## LaCr2P2 (space group I4/mmm)
DFT (r2SCAN) results
remark: doubtful
volume of the conventional unit cell: 177.6 Å³
number of atoms in the cell: 10

## Al₃BP₄ (space group P-4m2, No. 115)
DFT (PBEsol) results
volume of the conventional unit cell: 144.4 Å³
number of formula units Z: 1

## Ag₂TeI₆ (space group R-3, No. 148)
optB88-vdW results
volume of the conventional unit cell (hexagonal axes): 1011 Å³
number of formula units Z: 3

## ZrNaRb₂OF₅ (space group I4mm, No. 107)
DFT (r2SCAN) results
volume of the conventional unit cell: 329.8 Å³
number of atoms in the cell: 20

## Y₈PTe₄Se₃ (space group R-3m, No. 166)
r²SCAN+rVV10 results
volume of the conventional unit cell (hexagonal axes): 1256 Å³
number of atoms in the cell: 48

## KP2 (space group Fd-3m)
DFT (PBE) results
volume of the conventional unit cell: 491.7 Å³
number of formula units Z: 8
volume per atom: 20.49 Å³

## GaAu₄Eu₂Ge₃ (space group P-4m2, No. 115)
MACE-MPA-0 (machine-learned potential) results
volume of the conventional unit cell (10 atoms): 216.1 Å³

## SnRuBa₂O₆ (space group P4/mmm, No. 123)
LAK results
volume of the conventional unit cell: 140.0 Å³
number of formula units Z: 1